Simulation summary

| compound | space group | system | functional | maximum distance from Rh to its first-shell neighbors [Å] | strain component in the direction normal to (010) [%] |
|---|---|---|---|---|---|
| TiRhCu | C2/c | +3% biaxial strain in the (010) plane | r2SCAN | 3.059 | -2.187 |